formula  symmetry  case  method  linear specific heat coefficient γ [mJ/(mol K²)]
AlTiZnGa  #47  -  PBEsol+DMFT  3.168
CrAl  #74  -  PBEsol+DMFT  4.776
SrCuSe₂  #63  +2.4% biaxial strain in the (001) plane  PBEsol+DMFT  1.320
CoAu₂NiIn  #156  on the lattice of CoAu2AgIn  PBEsol+DMFT  117.15
Co₃PdC  #221  -  PBEsol+DMFT  77.40
Rh4Co  C2/m  -  PBEsol+DMFT  31.880
HfTiZnIn  #99  -  PBEsol+DMFT  12.796
TiPt₂Al  #123  -  PBEsol+DMFT  8.640
HfZr₂TiN₂(010) surface  #38  3.8 Å film  PBEsol+DMFT  15.618
ZrTi₂S  #63  -  PBEsol+DMFT  7.164
L21 ZrPd₂In  -  -  PBEsol+DMFT  6.536
HfTi2Zn3  P4/mmm  (110) surface, 8.9 Å film  PBEsol+DMFT  12.804